Task: estimate the r2SCAN+rVV10 result for Ba4CaSiOTe2 in I4/mcm, #140.
Answer: conventional cell volume (Z = 4) 1242 Å³

Task: estimate the DFT-PBEsol result for K4HgP2 in R-3m, #166.
Answer: conventional cell volume (hexagonal axes) 732.9 Å³ and number of formula units Z 3

Task: estimate the DFT-r2SCAN result for KIO3 in R3c, #161.
Answer: conventional cell volume (hexagonal axes, 30 atoms) 533.1 Å³ and volume per atom 17.77 Å³

Task: estimate the HISS result for LuScGa4S8 in C2/m, #12.
Answer: conventional cell volume (Z = 2) 571.1 Å³

Q: What does DFT-PBE give for AlPO4 in P21, #4?
A: The conventional cell volume is 194.0 Å³ and the number of formula units Z is 2.

Q: What does DFT-PBEsol give for BaCrP2O7 in P-1?
A: The conventional cell volume is 289.9 Å³ and the number of atoms in the cell is 22.

Task: estimate the AM05 result for orthorhombic SrH2.
Answer: conventional cell volume (12 atoms) 174.5 Å³

Q: What does PET-OMAD-S (machine-learned potential) give for YAuZn in I4mm, #107?
A: The conventional cell volume is 118.3 Å³ and the number of formula units Z is 2.

Q: What does DFT-HSE06 give for PbS2 in Fd-3m, #227?
A: The conventional cell volume is 1259 Å³ and the number of atoms in the cell is 48.

Q: What does optPBE-vdW give for Ga3AsSb2 in P3m1, #156?
A: The conventional cell volume (Z = 1) is 169.9 Å³.

Task: estimate the PET-MAD-S 1.6 (machine-learned potential) result for Na6ZnSn2 in C2/m.
Answer: conventional cell volume (18 atoms) 496.9 Å³

Task: estimate the DFT-r2SCAN result for RbAlSiO4 in Pna21.
Answer: conventional cell volume 429.2 Å³, number of formula units Z 4 and volume per atom 15.33 Å³

Q: What does DFT-r2SCAN give for hexagonal ZnTiO3?
A: The conventional cell volume (hexagonal axes, Z = 6) is 309.0 Å³.

Task: estimate the DFT-HSE06 result for Cr2Pt4NiPd in I4/mmm, #139.
Answer: conventional cell volume 231.2 Å³, number of formula units Z 2 and volume per atom 14.45 Å³

Q: What does DFT-PBE give for Cs2PbZnBr6 in Pmm2?
A: The conventional cell volume is 368.5 Å³ and the number of atoms in the cell is 10.

Q: What does DFT-r2SCAN give for HfZrIr in Fmmm, #69?
A: The conventional cell volume (24 atoms) is 482.2 Å³.

Q: What does DFT-HSE06 give for NaBaBi in P-62m, #189?
A: The conventional cell volume is 334.0 Å³, the number of atoms in the cell is 9 and the volume per atom is 37.11 Å³.

Q: What does DFT-r2SCAN give for Sc4AgAl3 in P4/mmm?
A: The conventional cell volume is 155.6 Å³, the number of atoms in the cell is 8 and the volume per atom is 19.45 Å³.

Task: estimate the PET-MAD-S 1.6 (machine-learned potential) result for HfSnO4 in Cmmm, #65.
Answer: conventional cell volume 147.9 Å³ and number of formula units Z 2

Q: What does DFT-PBEsol give for Ta3NbNi8 in P3m1, #156?
A: The conventional cell volume is 149.5 Å³ and the number of formula units Z is 1.

Task: estimate the HISS result for SrCaYO3 in C2/m, #12.
Answer: conventional cell volume 351.0 Å³ and number of atoms in the cell 24

Task: estimate the DFT-r2SCAN result for HgBeSiO4 in I-4, #82.
Answer: conventional cell volume (Z = 2) 163.7 Å³

Q: What does DFT-r2SCAN give for CaLa2Ru in R-3m, #166?
A: The conventional cell volume (hexagonal axes, Z = 3) is 433.1 Å³.

Q: What does r2SCAN+rVV10 give for KReO4 in I41/a?
A: The conventional cell volume is 391.2 Å³ and the number of atoms in the cell is 24.

Q: What does r2SCAN+rVV10 give for Ca2GaSbO6 in P21/c, #14?
A: The conventional cell volume (20 atoms) is 227.0 Å³.

Q: What does HSE12s give for ZrMn6GaSn5 in P-6m2, #187?
A: The conventional cell volume (13 atoms) is 264.9 Å³.

Q: What does MACE-MPA-0 (machine-learned potential) give for Ni2Al in I4/mmm?
A: The conventional cell volume is 69.63 Å³ and the number of atoms in the cell is 6.

Q: What does DFT-HSE06 give for Hf2WAl2Ga in C2/m, #12?
A: The conventional cell volume (12 atoms) is 208.0 Å³.

Task: estimate the DFT-HSE06 result for Ta3Ga in Pm-3n.
Answer: conventional cell volume 137.7 Å³, number of formula units Z 2 and volume per atom 17.22 Å³

Q: What does vdW-DF2 give for AgCuAl2Se4 in I-4?
A: The conventional cell volume (16 atoms) is 410.8 Å³.

Task: estimate the MACE-MPA-0 (machine-learned potential) result for Y3LuB4 in Cm, #8.
Answer: conventional cell volume (Z = 2) 292.0 Å³

Task: estimate the r2SCAN+U result for Sc2NpPuO8 in Cmmm, #65.
Answer: conventional cell volume 320.4 Å³ and number of formula units Z 2